Simulation summary

| crystal | symmetry | functional | result |
|---|---|---|---|
| tetragonal BaTiO3 | P4mm | GGA-PBE | cell volume 67.51 Å³; number of atoms in the cell 5 |
| Zr3Mn2Zn | P4/mmm | PET-OMat-S (machine-learned potential) | unit-cell volume 102.7 Å³; number of formula units Z 1 |
| C12H8CuI2N2O4 | P21/c | r2SCAN+rVV10 | unit cell volume (Z = 2) 758.1 Å³; volume per atom 13.07 Å³ |
| orthorhombic tridymite (silicon(IV) oxide) | C222₁, #20 | GGA-PBE | unit cell volume 376.8 Å³; number of formula units Z 8; volume per atom 15.70 Å³ |